Computed values

CuCrIrO6 (Cc) / r2SCAN meta-GGA / mean Cu spin magnetic moment including the spin polarization it induces 0.81 μ_B / mean Cr spin magnetic moment including the spin polarization it induces 1.58 μ_B / mean Ir spin magnetic moment including the spin polarization it induces 2.27 μ_B
monoclinic InSb$_2$GaAlAs$_5$ (Cm) / r2SCAN meta-GGA / E$_{form}$ -0.11 eV atom⁻¹
rhombohedral CeRbS$_2$ (R-3m), +2.4% axial strain along [1-100] at fixed cross-section / r2SCAN meta-GGA / wavenumber of the lowest-lying optical phonon at the Brillouin zone centre (negative if imaginary) 64.96 1/cm
1T-PtS$_2$ (P-3m1), +1.12% shear deformation between [1-100] and [0001] / vdW-DF3-opt2 (remark: doubtful: it relaxed to a cell whose proportions differ from the given one's by over 8%) / wavenumber of the lowest-lying optical phonon at the Brillouin zone centre (negative if imaginary) 289.1 1/cm